orthorhombic SrN6 [Fddd, no. 70], n-type conduction / HSE06 + SOC / highest power factor over relaxation time (300 K): 4.6 ×10¹⁰ W/(m K² s) / highest power factor over relaxation time (600 K): 12 ×10¹⁰ W/(m K² s) / highest power factor over relaxation time (900 K): 21 ×10¹⁰ W/(m K² s)
monoclinic Al14Ca11O32 [C2, no. 5], holes / HSE06 + SOC (remark: The holes are so heavy that they may hop rather than move in bands, which the calculation assumes) / highest power factor over relaxation time (300 K): 0.21 ×10¹⁰ W/(m K² s) / highest power factor over relaxation time (600 K): 0.12 ×10¹⁰ W/(m K² s) / highest power factor over relaxation time (900 K): 0.18 ×10¹⁰ W/(m K² s)
trigonal InAgP2Se6 [P-31c, no. 163], n-type conduction / HSE06 + SOC / highest power factor over relaxation time (300 K): 1.9 ×10¹⁰ W/(m K² s) / highest power factor over relaxation time (600 K): 6.2 ×10¹⁰ W/(m K² s) / highest power factor over relaxation time (900 K): 12 ×10¹⁰ W/(m K² s)
claudetite I (As2O3), n-type conduction / r²SCAN + SOC / highest power factor over relaxation time (300 K): 7.9 ×10¹⁰ W/(m K² s) / highest power factor over relaxation time (600 K): 18 ×10¹⁰ W/(m K² s) / highest power factor over relaxation time (900 K): 27 ×10¹⁰ W/(m K² s)
tetragonal MoY2SiO8 [I-4, no. 82], n-type conduction / r²SCAN + SOC / highest power factor over relaxation time (300 K): 9.3 ×10¹⁰ W/(m K² s) / highest power factor over relaxation time (600 K): 13 ×10¹⁰ W/(m K² s) / highest power factor over relaxation time (900 K): 14 ×10¹⁰ W/(m K² s)
rhombohedral AlGaAsP [R3m, no. 160], n-type conduction / HSE06 + SOC / highest power factor over relaxation time (with a coefficient of at least 100 microvolt per K, 300 K): 13 ×10¹⁰ W/(m K² s) / highest power factor over relaxation time (with a coefficient of at least 100 microvolt per K, 600 K): 48 ×10¹⁰ W/(m K² s)
tetragonal Cd3Mg2TeS4 [I-4m2, no. 119], holes / HSE06 + SOC / highest power factor over relaxation time (300 K): 28 ×10¹⁰ W/(m K² s) / highest power factor over relaxation time (600 K): 49 ×10¹⁰ W/(m K² s) / highest power factor over relaxation time (900 K): 60 ×10¹⁰ W/(m K² s)
gittinsite (ZrCaSi2O7), holes / r²SCAN + SOC / highest power factor over relaxation time (300 K): 13 ×10¹⁰ W/(m K² s) / highest power factor over relaxation time (600 K): 18 ×10¹⁰ W/(m K² s) / highest power factor over relaxation time (900 K): 18 ×10¹⁰ W/(m K² s)